Calculated properties

Calculations on ZrHfGe$_{2}$O$_{8}$ (space group I$\bar{4}$m2) with DFT-HSE06 yield a computed energy band gap of 6.3 eV.